{"compound": "Na2Co2MnO6", "space_group": "C2/m", "method": "r²SCAN+U", "magnetic polarization J [T]": 0.31}
{"compound": "AuRhF6", "space_group": "R-3", "method": "r2SCAN meta-GGA", "magnetic polarization J [T]": 0.22}
{"compound": "Ir2FeGa", "space_group": "P4/mmm", "method": "r2SCAN meta-GGA", "magnetic polarization J [T]": 0.94, "spin polarization at the Fermi level [%]": -44}
{"compound": "RbNpN2", "space_group": "C2/m", "method": "r2SCAN meta-GGA", "magnetic polarization J [T]": 0.31}
{"compound": "TiNi5Pt6", "space_group": "C2/m", "method": "r2SCAN meta-GGA", "magnetic polarization J [T]": 0.39, "spin polarization at the Fermi level [%]": -56}
{"compound": "Co3IrAl4", "space_group": "P4/mmm", "method": "r2SCAN meta-GGA", "magnetic polarization J [T]": 0.036, "spin polarization at the Fermi level [%]": 16}
{"compound": "MgNiMnF6", "space_group": "P-31c", "method": "r²SCAN+U", "magnetic polarization J [T]": 0.33}
{"compound": "Ba2La3Sn4", "space_group": "P21/c", "method": "r2SCAN meta-GGA", "magnetic polarization J [T]": 0.033, "spin polarization at the Fermi level [%]": 34}
{"compound": "TiCoIrSi", "space_group": "F-43m", "method": "r2SCAN meta-GGA", "magnetic polarization J [T]": 0.45}
{"compound": "VNi6Ir2", "space_group": "C2/m", "method": "r2SCAN meta-GGA", "magnetic polarization J [T]": 0.41, "spin polarization at the Fermi level [%]": -39}
{"compound": "Fr2CeCuCl6", "space_group": "Fm-3m", "method": "r²SCAN+U", "magnetic polarization J [T]": 0.039}
{"compound": "Co2NiPt6", "space_group": "Fmmm", "method": "r2SCAN meta-GGA", "magnetic polarization J [T]": 0.68, "spin polarization at the Fermi level [%]": -50}
{"compound": "NiInS2", "space_group": "Cc", "method": "r2SCAN meta-GGA", "magnetic polarization J [T]": 0.14, "spin polarization at the Fermi level [%]": -98}
{"compound": "YbP5O14", "space_group": "C2/c", "method": "r2SCAN meta-GGA", "magnetic polarization J [T]": 0.046}
{"compound": "Sc4AuSnC2", "space_group": "P-6m2", "method": "r2SCAN meta-GGA", "magnetic polarization J [T]": 0.058, "spin polarization at the Fermi level [%]": 10}
{"compound": "Na3AmF8", "space_group": "I4/mmm", "method": "r2SCAN meta-GGA", "magnetic polarization J [T]": 0.30}
{"compound": "Y13Sc3", "space_group": "Amm2", "method": "r2SCAN meta-GGA", "magnetic polarization J [T]": 0.25, "spin polarization at the Fermi level [%]": -2}
{"compound": "NaSrNpCl6", "space_group": "P-31c", "method": "r²SCAN+U", "magnetic polarization J [T]": 0.17}
{"compound": "Sc4NiRu2Sn", "space_group": "R-3m", "method": "r2SCAN meta-GGA", "magnetic polarization J [T]": 0.060, "spin polarization at the Fermi level [%]": 30}
{"compound": "Ag3CuPd3O8", "space_group": "C2/m", "method": "r2SCAN meta-GGA", "magnetic polarization J [T]": 0.10}
{"compound": "Sr2Ca3Sb3", "space_group": "P63/mcm", "method": "r²SCAN+rVV10", "magnetic polarization J [T]": 0.040, "spin polarization at the Fermi level [%]": -27}
{"compound": "TiCo4Pt", "space_group": "F-43m", "method": "r2SCAN meta-GGA", "magnetic polarization J [T]": 1.01, "spin polarization at the Fermi level [%]": -58}
{"compound": "K2UI5", "space_group": "Pnma", "method": "r²SCAN+U", "magnetic polarization J [T]": 0.11}
{"compound": "Ba3GdInS6", "space_group": "R-3c", "method": "r²SCAN+rVV10", "magnetic polarization J [T]": 0.28}
{"compound": "TiFe2Zn", "space_group": "P4/mmm", "method": "r2SCAN meta-GGA", "magnetic polarization J [T]": 0.63, "spin polarization at the Fermi level [%]": -23}
{"compound": "Sc5Fe2Ag", "space_group": "I4/mcm", "method": "r2SCAN meta-GGA", "magnetic polarization J [T]": 0.10, "spin polarization at the Fermi level [%]": -34}
{"compound": "Rb4Y3NpS8", "space_group": "R-3m", "method": "r²SCAN+rVV10", "magnetic polarization J [T]": 0.11}
{"compound": "Co5PdPt2", "space_group": "I4/mmm", "method": "r2SCAN meta-GGA", "magnetic polarization J [T]": 1.27, "spin polarization at the Fermi level [%]": -70}
{"compound": "ScZr2Co3", "space_group": "P4/mmm", "method": "r2SCAN meta-GGA", "magnetic polarization J [T]": 0.27, "spin polarization at the Fermi level [%]": 54}
{"compound": "Ba8Pd2In3", "space_group": "C2/m", "method": "r2SCAN meta-GGA", "magnetic polarization J [T]": 0.018, "spin polarization at the Fermi level [%]": -5}
{"compound": "CoRh2Pt", "space_group": "P4/mmm", "method": "r2SCAN meta-GGA", "magnetic polarization J [T]": 0.73, "spin polarization at the Fermi level [%]": -23}
{"compound": "LuFe4Ge2", "space_group": "Pnnm", "method": "r2SCAN meta-GGA", "magnetic polarization J [T]": 1.09, "spin polarization at the Fermi level [%]": -9}